Calculated properties

BaCoGe₂O₆ in C2/c, No. 15 / PBE+U / volume of the unit cell 552.8 Å³ / number of atoms in the cell 40
GaPa4Se3 in Pm-3m / r²SCAN / unit-cell volume (Z = 1) 194.0 Å³ / volume per atom 24.25 Å³